First-principles data

| Compound | Space group | Theory | Net magnetic moment [μB/atom] |
|---|---|---|---|
| scandium vanadium iron oxide Sc2VFeO6 | P21/c | r2SCAN meta-GGA | 0.7 |